Compound & Symmetry & Case & Functional & Remark & Seebeck coefficient at 600 K (doping 1e+18 per cm³) [μV/K] & Seebeck coefficient at 600 K (doping 1e+19 per cm³) [μV/K] & Seebeck coefficient at 600 K (doping 1e+20 per cm³) [μV/K] & Seebeck coefficient at 600 K (doping 1e+21 per cm³) [μV/K] \\
\hline
Na2CuP & Cmcm & holes & r2SCAN + SOC & The undoped crystal's own electrons and holes change the coefficient by 10 μV/K or more up to 10¹⁹ per cm³ at 900 K, and the second set's often at heavier doping and lower temperature too. Those values hang on the gap, and on giving electrons and holes the same relaxation time. r2SCAN usually makes a gap too narrow. HSE06 gives these bands a gap of 1.31 eV & 678 & 482 & 290 & 114 \\
calcium pyroniobate & Cmc2$_{1}$, no. 36 & hole carriers & HSE06 + SOC & - & 743 & 544 & 346 & 153 \\